Calculated properties

Formula	Space group	Theory	Result
iodyl fluoride	P2_12_12_1, #19	r²SCAN+rVV10	shear modulus 21.8 GPa; Young's modulus 52.0 GPa; Poisson ratio 0.20; density 5.21 g/cm³; hydrostatic bulk modulus 27.6 GPa; universal anisotropy index 0.80
Al5O12Sc3	Ia-3d, #230	r²SCAN	shear modulus 112 GPa; Young's modulus 282 GPa; Poisson ratio 0.26; density 3.86 g/cm³; hydrostatic bulk modulus 194 GPa; universal anisotropy index 0.03
Ge2TeZr5	I4/mcm, #140	r²SCAN	shear modulus 80.0 GPa; Young's modulus 199 GPa; Poisson ratio 0.24; density 7.38 g/cm³; hydrostatic bulk modulus 128 GPa; universal anisotropy index 0.04
Zr2PdPt6Au	C2/m	PBEsol	shear modulus 90 GPa; Young's modulus 238 GPa